Calculated properties

## orthorhombic MgRb$_2$Br$_3$Cl (No. 71)
r2SCAN+rVV10 results
electron DOS mass m$_{de}$: 0.36 m₀
effective density of states in the conduction band at 300 K: 5.5e+18 per cm³
energy separation to the next conduction band: 0.87 eV
valence-band hole effective mass: 3.9 m₀
DOS effective mass m*$_{DOS}$ (holes): 7.1 m₀
N$_v$ at 300 K: 4.8e+20 per cm³

## monoclinic C$_{16}$H$_{14}$N$_4$O (No. 4)
r2SCAN+rVV10 results
electron DOS mass m$_{de}$: 4.2 m₀
effective density of states in the conduction band at 300 K: 2.2e+20 per cm³
energy separation to the next conduction band: 0.13 eV
valence-band hole effective mass: 35 m₀
DOS effective mass m*$_{DOS}$ (holes): 19 m₀
N$_v$ at 300 K: 2.1e+21 per cm³

## RbGeH2 (C2)
r2SCAN+rVV10 results
electron DOS mass m$_{de}$: 0.68 m₀
effective density of states in the conduction band at 300 K: 1.4e+19 per cm³
energy separation to the next conduction band: 0.68 eV
valence-band hole effective mass: 2.6 m₀
DOS effective mass m*$_{DOS}$ (holes): 3.2 m₀
N$_v$ at 300 K: 1.4e+20 per cm³

## C12H9BrN2 (P-1)
r2SCAN+rVV10 results
electron DOS mass m$_{de}$: 6.1 m₀
effective density of states in the conduction band at 300 K: 3.8e+20 per cm³
energy separation to the next conduction band: 0.01 eV
valence-band hole effective mass: 4.3 m₀
DOS effective mass m*$_{DOS}$ (holes): 4.8 m₀
N$_v$ at 300 K: 2.7e+20 per cm³

## BaSrHfS4 (I4mm)
r2SCAN+rVV10 results
electron DOS mass m$_{de}$: 0.90 m₀
effective density of states in the conduction band at 300 K: 2.2e+19 per cm³
energy separation to the next conduction band: 0.99 eV
valence-band hole effective mass: 0.92 m₀
DOS effective mass m*$_{DOS}$ (holes): 2.0 m₀
N$_v$ at 300 K: 7.1e+19 per cm³

## monoclinic C$_8$H$_{10}$CdK$_2$N$_2$ (No. 15)
r2SCAN+rVV10 results
electron DOS mass m$_{de}$: 5.5 m₀
effective density of states in the conduction band at 300 K: 3.3e+20 per cm³
energy separation to the next conduction band: 0.02 eV
valence-band hole effective mass: 4.0 m₀
DOS effective mass m*$_{DOS}$ (holes): 5.7 m₀
N$_v$ at 300 K: 3.4e+20 per cm³

## monoclinic FeMnLi$_3$O$_6$ (No. 5)
r2SCAN+U results
electron DOS mass m$_{de}$: 4.3 m₀
effective density of states in the conduction band at 300 K: 2.3e+20 per cm³
energy distance to the next-lowest conduction band with the same spin orientation: 0.01 eV
separation between the spin-up and spin-down conduction band minima: 0.46 eV
valence-band hole effective mass: 3.5 m₀
DOS effective mass m*$_{DOS}$ (holes): 3.6 m₀

## dolomite-type BaSnB$_2$O$_6$
r2SCAN results
electron DOS mass m$_{de}$: 0.72 m₀
effective density of states in the conduction band at 300 K: 1.5e+19 per cm³
energy separation to the next conduction band: 2.16 eV
valence-band hole effective mass: 5.5 m₀
DOS effective mass m*$_{DOS}$ (holes): 13 m₀
N$_v$ at 300 K: 1.2e+21 per cm³